Computed values

Task: estimate the r2SCAN meta-GGA result for LaWN3 in Pmc21.
Answer: atomic volume 13.1 Å3/atom

Q: What does MACE-MPA-0 (machine-learned potential) give for K2O6TiZr in P2/m (2 + 2 superlattice)?
A: The atomic volume is 14.0 Å3/atom.

Q: What does r²SCAN+rVV10 give for C12H8MoN2O4Zn in P21/m?
A: The atomic volume is 10.2 Å3/atom.

Q: What does r2SCAN meta-GGA give for Sr2PtN2 in I4/mmm?
A: The atomic volume is 19.1 Å3/atom.